First-principles data

Task: estimate the HSE06 result for PuRhMnO₆ (space group No. 15).
Answer: calculated least direct gap 1.33 eV

Q: What does r2SCAN give for Cs2PaF7 (space group C2/c)?
A: The bulk over shear modulus is 2.57, the longitudinal sound speed is 3.06 km/s, the transverse sound speed is 1.55 km/s, the mean sound speed is 1.74 km/s, the Debye temperature is 196 K and the minimum lattice thermal conductivity is 0.49 W/(m K).